BaCdP2O7 (space group P-1)
functional: r²SCAN
P rms displacement from equilibrium along a, ⟨u_a²⟩^(1/2), at 298 K: 0.082 angstrom
root mean square displacement (RMSD) of P along the crystallographic b axis at 298 K: 0.082 angstrom
root-mean-square displacement of phosphorus along the c axis at 298 K: 0.081 angstrom
O rms displacement from equilibrium along a, ⟨u_a²⟩^(1/2), at 298 K: 0.107 angstrom
root mean square displacement (RMSD) of O along the crystallographic b axis at 298 K: 0.106 angstrom
root-mean-square displacement of oxygen along the c axis at 298 K: 0.101 angstrom

Cs3(B12H12)Br (space group R-3m)
functional: r²SCAN
root-mean-square displacement of cesium along the c axis at 298 K: 0.176 angstrom
rms displacement of Cs perpendicular to c at 298 K: 0.170 angstrom
root-mean-square displacement of boron along the c axis at 298 K: 0.143 angstrom
rms displacement of B perpendicular to c at 298 K: 0.137 angstrom
root-mean-square displacement of hydrogen along the c axis at 298 K: 0.204 angstrom
rms displacement of H perpendicular to c at 298 K: 0.194 angstrom

HfCoP (space group Pnma)
functional: r²SCAN
P rms displacement from equilibrium along a, ⟨u_a²⟩^(1/2), at 298 K: 0.057 angstrom
root mean square displacement (RMSD) of P along the crystallographic b axis at 298 K: 0.055 angstrom
root-mean-square displacement of phosphorus along the c axis at 298 K: 0.065 angstrom

Sr7Hf(BO3)6 (space group R-3)
functional: r²SCAN
root-mean-square displacement of strontium along the c axis at 298 K: 0.093 angstrom
rms displacement of Sr perpendicular to c at 298 K: 0.098 angstrom
root-mean-square displacement of hafnium along the c axis at 298 K: 0.062 angstrom
rms displacement of Hf perpendicular to c at 298 K: 0.071 angstrom
root-mean-square displacement of boron along the c axis at 298 K: 0.084 angstrom
rms displacement of B perpendicular to c at 298 K: 0.086 angstrom

alphaII-VO(PO4)
functional: r²SCAN+rVV10
root-mean-square displacement of vanadium along the c axis at 298 K: 0.089 angstrom
rms displacement of V perpendicular to c at 298 K: 0.064 angstrom
root-mean-square displacement of phosphorus along the c axis at 298 K: 0.095 angstrom
rms displacement of P perpendicular to c at 298 K: 0.061 angstrom
root-mean-square displacement of oxygen along the c axis at 298 K: 0.104 angstrom
rms displacement of O perpendicular to c at 298 K: 0.093 angstrom

Sr2PtSbO6 (space group C2/m)
functional: r²SCAN
Sr rms displacement from equilibrium along a, ⟨u_a²⟩^(1/2), at 298 K: 0.086 angstrom
root mean square displacement (RMSD) of Sr along the crystallographic b axis at 298 K: 0.093 angstrom
root-mean-square displacement of strontium along the c axis at 298 K: 0.082 angstrom
Pt rms displacement from equilibrium along a, ⟨u_a²⟩^(1/2), at 298 K: 0.068 angstrom
root mean square displacement (RMSD) of Pt along the crystallographic b axis at 298 K: 0.059 angstrom
root-mean-square displacement of platinum along the c axis at 298 K: 0.060 angstrom

NaLiAl2Te4 (space group I-4)
functional: r²SCAN+rVV10
root-mean-square displacement of sodium along the c axis at 298 K: 0.302 angstrom
rms displacement of Na perpendicular to c at 298 K: 0.179 angstrom
root-mean-square displacement of lithium along the c axis at 298 K: 0.221 angstrom
rms displacement of Li perpendicular to c at 298 K: 0.185 angstrom
root-mean-square displacement of aluminum along the c axis at 298 K: 0.139 angstrom
rms displacement of Al perpendicular to c at 298 K: 0.139 angstrom

InRuO4 (space group P21/c)
functional: r²SCAN
In rms displacement from equilibrium along a, ⟨u_a²⟩^(1/2), at 298 K: 0.074 angstrom
root mean square displacement (RMSD) of In along the crystallographic b axis at 298 K: 0.073 angstrom
root-mean-square displacement of indium along the c axis at 298 K: 0.068 angstrom
Ru rms displacement from equilibrium along a, ⟨u_a²⟩^(1/2), at 298 K: 0.055 angstrom
root mean square displacement (RMSD) of Ru along the crystallographic b axis at 298 K: 0.056 angstrom
root-mean-square displacement of ruthenium along the c axis at 298 K: 0.054 angstrom

NH4Al(CO3)(OH)2 (space group Pnma)
functional: r²SCAN+rVV10
Al rms displacement from equilibrium along a, ⟨u_a²⟩^(1/2), at 298 K: 0.074 angstrom
root mean square displacement (RMSD) of Al along the crystallographic b axis at 298 K: 0.115 angstrom
root-mean-square displacement of aluminum along the c axis at 298 K: 0.087 angstrom
C rms displacement from equilibrium along a, ⟨u_a²⟩^(1/2), at 298 K: 0.093 angstrom
root mean square displacement (RMSD) of C along the crystallographic b axis at 298 K: 0.120 angstrom
root-mean-square displacement of carbon along the c axis at 298 K: 0.083 angstrom

Zn2SnGeN4 (space group I-4)
functional: r²SCAN
root-mean-square displacement of zinc along the c axis at 298 K: 0.075 angstrom
rms displacement of Zn perpendicular to c at 298 K: 0.072 angstrom
root-mean-square displacement of tin along the c axis at 298 K: 0.059 angstrom
rms displacement of Sn perpendicular to c at 298 K: 0.061 angstrom
root-mean-square displacement of germanium along the c axis at 298 K: 0.056 angstrom
rms displacement of Ge perpendicular to c at 298 K: 0.058 angstrom

Ca2InNbO6 (space group P21/c)
functional: r²SCAN
Ca rms displacement from equilibrium along a, ⟨u_a²⟩^(1/2), at 298 K: 0.084 angstrom
root mean square displacement (RMSD) of Ca along the crystallographic b axis at 298 K: 0.079 angstrom
root-mean-square displacement of calcium along the c axis at 298 K: 0.091 angstrom
In rms displacement from equilibrium along a, ⟨u_a²⟩^(1/2), at 298 K: 0.062 angstrom
root mean square displacement (RMSD) of In along the crystallographic b axis at 298 K: 0.059 angstrom
root-mean-square displacement of indium along the c axis at 298 K: 0.060 angstrom

α-PbO2-type MgF2
functional: r²SCAN
Mg rms displacement from equilibrium along a, ⟨u_a²⟩^(1/2), at 298 K: 0.078 angstrom
root mean square displacement (RMSD) of Mg along the crystallographic b axis at 298 K: 0.077 angstrom
root-mean-square displacement of magnesium along the c axis at 298 K: 0.074 angstrom
F rms displacement from equilibrium along a, ⟨u_a²⟩^(1/2), at 298 K: 0.091 angstrom
root mean square displacement (RMSD) of F along the crystallographic b axis at 298 K: 0.089 angstrom
root-mean-square displacement of fluorine along the c axis at 298 K: 0.086 angstrom

SrPdCd2 (space group Cmcm)
functional: r²SCAN
Cd rms displacement from equilibrium along a, ⟨u_a²⟩^(1/2), at 298 K: 0.114 angstrom
root mean square displacement (RMSD) of Cd along the crystallographic b axis at 298 K: 0.129 angstrom
root-mean-square displacement of cadmium along the c axis at 298 K: 0.111 angstrom

K2MgZr2Se6 (space group C2/m)
functional: r²SCAN+rVV10
K rms displacement from equilibrium along a, ⟨u_a²⟩^(1/2), at 298 K: 0.147 angstrom
root mean square displacement (RMSD) of K along the crystallographic b axis at 298 K: 0.151 angstrom
root-mean-square displacement of potassium along the c axis at 298 K: 0.121 angstrom
Mg rms displacement from equilibrium along a, ⟨u_a²⟩^(1/2), at 298 K: 0.118 angstrom
root mean square displacement (RMSD) of Mg along the crystallographic b axis at 298 K: 0.112 angstrom
root-mean-square displacement of magnesium along the c axis at 298 K: 0.140 angstrom

MgBe2P2 (space group P-3m1)
functional: r²SCAN
root-mean-square displacement of magnesium along the c axis at 298 K: 0.095 angstrom
rms displacement of Mg perpendicular to c at 298 K: 0.099 angstrom
root-mean-square displacement of beryllium along the c axis at 298 K: 0.097 angstrom
rms displacement of Be perpendicular to c at 298 K: 0.089 angstrom
root-mean-square displacement of phosphorus along the c axis at 298 K: 0.075 angstrom
rms displacement of P perpendicular to c at 298 K: 0.073 angstrom

CuAl5Se8 (space group P-42m)
functional: r²SCAN
root-mean-square displacement of copper along the c axis at 298 K: 0.133 angstrom
rms displacement of Cu perpendicular to c at 298 K: 0.138 angstrom
root-mean-square displacement of aluminum along the c axis at 298 K: 0.101 angstrom
rms displacement of Al perpendicular to c at 298 K: 0.097 angstrom
root-mean-square displacement of selenium along the c axis at 298 K: 0.097 angstrom
rms displacement of Se perpendicular to c at 298 K: 0.100 angstrom

BiZnO2F (space group P4mm)
functional: r²SCAN+rVV10
root-mean-square displacement of fluorine along the c axis at 298 K: 0.096 angstrom
rms displacement of F perpendicular to c at 298 K: 0.168 angstrom

Cu2In2SeS3 (space group C2)
functional: r²SCAN
Cu rms displacement from equilibrium along a, ⟨u_a²⟩^(1/2), at 298 K: 0.127 angstrom
root mean square displacement (RMSD) of Cu along the crystallographic b axis at 298 K: 0.134 angstrom
root-mean-square displacement of copper along the c axis at 298 K: 0.132 angstrom
In rms displacement from equilibrium along a, ⟨u_a²⟩^(1/2), at 298 K: 0.104 angstrom
root mean square displacement (RMSD) of In along the crystallographic b axis at 298 K: 0.105 angstrom
root-mean-square displacement of indium along the c axis at 298 K: 0.106 angstrom

NaCrGe2O6 pyroxene
functional: r²SCAN+U
Na rms displacement from equilibrium along a, ⟨u_a²⟩^(1/2), at 298 K: 0.130 angstrom
root mean square displacement (RMSD) of Na along the crystallographic b axis at 298 K: 0.099 angstrom
root-mean-square displacement of sodium along the c axis at 298 K: 0.115 angstrom
Cr rms displacement from equilibrium along a, ⟨u_a²⟩^(1/2), at 298 K: 0.060 angstrom
root mean square displacement (RMSD) of Cr along the crystallographic b axis at 298 K: 0.062 angstrom
root-mean-square displacement of chromium along the c axis at 298 K: 0.063 angstrom

Cu2AlBS4 (space group I-4)
functional: r²SCAN
root-mean-square displacement of copper along the c axis at 298 K: 0.109 angstrom
rms displacement of Cu perpendicular to c at 298 K: 0.106 angstrom
root-mean-square displacement of aluminum along the c axis at 298 K: 0.078 angstrom
rms displacement of Al perpendicular to c at 298 K: 0.082 angstrom
root-mean-square displacement of boron along the c axis at 298 K: 0.080 angstrom
rms displacement of B perpendicular to c at 298 K: 0.081 angstrom

distorted perovskite CaHfS3
functional: r²SCAN
S rms displacement from equilibrium along a, ⟨u_a²⟩^(1/2), at 298 K: 0.091 angstrom
root mean square displacement (RMSD) of S along the crystallographic b axis at 298 K: 0.097 angstrom
root-mean-square displacement of sulfur along the c axis at 298 K: 0.095 angstrom

Cs2HgO2 (space group I4/mmm)
functional: r²SCAN+rVV10
root-mean-square displacement of cesium along the c axis at 298 K: 0.153 angstrom
rms displacement of Cs perpendicular to c at 298 K: 0.148 angstrom
root-mean-square displacement of mercury along the c axis at 298 K: 0.145 angstrom
rms displacement of Hg perpendicular to c at 298 K: 0.146 angstrom
root-mean-square displacement of oxygen along the c axis at 298 K: 0.150 angstrom
rms displacement of O perpendicular to c at 298 K: 0.176 angstrom

NaBeAs (space group P63/mmc)
functional: r²SCAN
root-mean-square displacement of sodium along the c axis at 298 K: 0.126 angstrom
rms displacement of Na perpendicular to c at 298 K: 0.134 angstrom
root-mean-square displacement of beryllium along the c axis at 298 K: 0.117 angstrom
rms displacement of Be perpendicular to c at 298 K: 0.086 angstrom
root-mean-square displacement of arsenic along the c axis at 298 K: 0.122 angstrom
rms displacement of As perpendicular to c at 298 K: 0.074 angstrom

ScPSe2S2 (space group P-1)
functional: r²SCAN+rVV10
Se rms displacement from equilibrium along a, ⟨u_a²⟩^(1/2), at 298 K: 0.107 angstrom
root mean square displacement (RMSD) of Se along the crystallographic b axis at 298 K: 0.131 angstrom
root-mean-square displacement of selenium along the c axis at 298 K: 0.139 angstrom
S rms displacement from equilibrium along a, ⟨u_a²⟩^(1/2), at 298 K: 0.113 angstrom
root mean square displacement (RMSD) of S along the crystallographic b axis at 298 K: 0.116 angstrom
root-mean-square displacement of sulfur along the c axis at 298 K: 0.128 angstrom

CsAl(NH2)4 (space group P4/n)
functional: r²SCAN+rVV10
root-mean-square displacement of cesium along the c axis at 298 K: 0.176 angstrom
rms displacement of Cs perpendicular to c at 298 K: 0.149 angstrom
root-mean-square displacement of aluminum along the c axis at 298 K: 0.127 angstrom
rms displacement of Al perpendicular to c at 298 K: 0.121 angstrom
root-mean-square displacement of nitrogen along the c axis at 298 K: 0.153 angstrom
rms displacement of N perpendicular to c at 298 K: 0.172 angstrom

PbBi4Te7 (space group P-3m1)
functional: r²SCAN+rVV10
root-mean-square displacement of lead along the c axis at 298 K: 0.128 angstrom
rms displacement of Pb perpendicular to c at 298 K: 0.115 angstrom
root-mean-square displacement of bismuth along the c axis at 298 K: 0.130 angstrom
rms displacement of Bi perpendicular to c at 298 K: 0.112 angstrom
root-mean-square displacement of tellurium along the c axis at 298 K: 0.113 angstrom
rms displacement of Te perpendicular to c at 298 K: 0.103 angstrom